Calculated properties

Task: estimate the r2SCANh, of the electrons alone, at long wavelengths result for Ba3In2O6 in I4/mmm.
Answer: linear birefringence 0.050 and optical refractive index 1.997

Task: estimate the r2SCAN meta-GGA result for a (001)-oriented surface of lead copper gold oxide (PbCu<sub>4</sub>Au<sub>3</sub>O<sub>12</sub>) in P2.
Answer: adsorption energy of H<sub>2</sub>O calculated with the r²SCAN functional -0.93 eV, adsorption energy of NH<sub>3</sub> calculated with the r²SCAN functional -1.21 eV and r2SCAN adsorption energy difference (H<sub>2</sub>O minus NH<sub>3</sub>) 0.27 eV

Q: What does r2SCAN meta-GGA give for AgAuAl in I4mm?
A: The CIELAB lightness L* is 84, the CIELAB a* is 2, the b* coordinate in CIELAB colour space is 1 and the C* value in CIELAB color space is 2.

Q: What does r2SCAN meta-GGA give for the N 1s core level of InAl3N4 in Cm (reference: TiN, in space group 225)?
A: The binding energy relative to the valence band maximum is 395.20 eV, the core-level shift is -1.97 eV, the initial-state contribution to the core-level shift is -3.16 eV and the final-state relaxation component of ΔBE is 1.19 eV.

Task: estimate the r2SCAN+U result for sodium cerium molybdenum oxide (NaCeMoO<sub>4</sub>) in Imma.
Answer: formation energy relative to the convex hull 121 meV/atom and crystallographic density D<sub>x</sub> 5.12 g cm⁻³

Task: estimate the r2SCAN+rVV10 result for C<sub>24</sub>H<sub>26</sub>Br<sub>2</sub>Si<sub>2</sub> in P-1.
Answer: principal component of the electric field gradient at the silicon site 3.36 ×10²¹ V/m², asymmetry parameter of the electric field gradient at Si 0.20, principal component of the electric field gradient at the bromine site 73.5 ×10²¹ V/m², asymmetry parameter of the electric field gradient at Br 0.13, size of the Br NMR quadrupolar coupling C<sub>Q</sub> 549 MHz and maximum bromine nuclear quadrupole resonance (NQR) frequency 275 MHz

Task: estimate the WC result for calcium magnesium selenide (Ca<sub>2</sub>MgSe<sub>3</sub>) in P-3m1.
Answer: direction-averaged hole mass m<sub>h</sub> (harmonic mean) 0.401 m0

Task: estimate the r2SCAN+rVV10 result for plutonium(IV) bromide in C2/c.
Answer: absolute value of the spin moment μ<sub>S</sub> at the Pu site (SOC included) 3.79 μB and total spin moment (SOC included) 3.86 μB per formula unit

Task: estimate the r2SCAN meta-GGA result for Sr3LaPd4 in P4/mmm.
Answer: D(E<sub>F</sub>) 0.35 per eV per atom

Task: estimate the r2SCAN+rVV10 result for CsGeSb in P3m1.
Answer: V/N 35.4 Å³/atom

Task: estimate the r2SCAN meta-GGA result for Sr2La3Nb3O14 in P21.
Answer: V/N 14.6 Å³/atom

Q: What does GGA-PBEsol give for Li<sub>14</sub>P<sub>2</sub>N<sub>6</sub>O<sub>3</sub> in P-3 ((0001) biaxial strain, ε = -2.4%)?
A: The elastic strain energy is 7.367 meV/atom and the average of the two in-plane principal stresses (tension taken as positive) is -5.328 GPa.

Task: estimate the r2SCAN meta-GGA result for merwinite (tricalcium magnesium disilicate).
Answer: single-crystal elastic constant C44 65.3 GPa, single-crystal elastic constant C55 44.1 GPa, single-crystal elastic constant C66 76.9 GPa, single-crystal elastic constant C15 -2.9 GPa, single-crystal elastic constant C25 17.7 GPa and single-crystal elastic constant C35 10.3 GPa

Q: What does r2SCAN meta-GGA give for CuPSe2 in Pnma?
A: The V/N is 22.9 Å³/atom.

Task: estimate the r2SCAN meta-GGA result for Nb<sub>3</sub>Ni<sub>2</sub> intermetallic in I4/mmm.
Answer: plasma frequency 4.87 eV, root mean square (RMS) electron velocity on the Fermi surface 4.07 ×10⁵ m/s, interconnect figure of merit ρλ 9.18 ×10⁻¹⁶ Ω m², minimum unscreened plasma frequency 3.45 eV, largest principal value of ω<sub>p</sub> 5.44 eV and ρλ product along the best axis 7.31 ×10⁻¹⁶ Ω m²

Task: estimate the r2SCAN+rVV10 result for K2IrBr4F2 in C2/m.
Answer: effective mass of holes in the b direction 2.3 m0, m* of holes at 18° from the c-axis 3.2 m0 and hole eff. mass (18° from bc-plane normal) 6.5 m0

Q: What does HSE06 hybrid DFT give for O vacancy in InO in I4/mmm (remark: further charges may be stable)?
A: The trap level E<sub>t</sub> − E<sub>v</sub> (0/+2) is 1.42 eV and the trap depth E<sub>c</sub> − E<sub>t</sub> (0/+2) is 0.22 eV.

Q: What does r2SCAN meta-GGA give for Sr6Sc2Al4O15 in C2?
A: The formation energy relative to the convex hull is 0.0 meV/atom, the cohesive energy E<sub>c</sub> is 6.17 eV/atom and the crystallographic density D<sub>x</sub> is 4.37 g cm⁻³.

Q: What does r2SCAN meta-GGA give for ordered TiGe<sub>0.75</sub>Si<sub>0.25</sub> in P2<sub>1</sub>/m?
A: The average on-site force constant of Ti is 167 N/m, the average on-site force constant of Ge is 183 N/m and the average on-site force constant of Si is 187 N/m.

Q: What does r2SCAN + SOC give for positive charge carriers (holes) in Sb<sub>4</sub>Se<sub>3</sub> in R-3m (remark: The undoped crystal's own electrons and holes change the coefficient by 10 μV/K or more up to 10²⁰ per cm³ at 300 K, up to 10²⁰ at 600 K and up to 10²⁰ at 900 K, and the second set's often at heavier doping and lower temperature too. Those values, of which some even have their sign reversed, hang on the overlap, and on giving electrons and holes the same relaxation time. r2SCAN can close a real gap. HSE06 gives these bands no gap)?
A: The thermopower S with 1e+21 carriers/cm³ at 900 K is 17 μV K⁻¹.

Q: What does GGA-PBEsol give for a (01-12)-oriented surface of cobalt nickel gallium germanide (CoNiGa<sub>2</sub>Ge) in P3m1 (ISPIN = 1)?
A: The surface formation energy is 1.56 J/m².

Task: estimate the r2SCAN meta-GGA result for calcium tin ruthenium oxide (CaSnRuO<sub>6</sub>) in P-31c.
Answer: plasma frequency 1.27 eV, root mean square (RMS) electron velocity on the Fermi surface 1.34 ×10⁵ m/s, interconnect figure of merit ρλ 43.4 ×10⁻¹⁶ Ω m², minimum unscreened plasma frequency 1.14 eV, largest principal value of ω<sub>p</sub> 1.33 eV and ρλ product along the best axis 41.5 ×10⁻¹⁶ Ω m²

Task: estimate the r2SCAN meta-GGA result for Y<sub>6</sub>Fe<sub>2</sub>Bi intermetallic in Immm.
Answer: average Bader volume of Y 22.7 Å³, average Bader volume of Fe 29.8 Å³ and average Bader volume of Bi 47.6 Å³

Task: estimate the HSE06 hybrid DFT result for magnesium nickel oxide (MgNi<sub>2</sub>O<sub>3</sub>) in Immm (remark: not the ground state).
Answer: theoretical E<sub>gap</sub> 3.54 eV